DFT results

Formula; Symmetry; Theory; Remark; Energy of mixing from Mn2Mo and Mn2W in the I4/mmm structure [meV/atom]
orthorhombic Mn6Mo2W; Fmmm; DFT-LDA; doubtful: it includes the strain energy of another functional's geometry; -0.231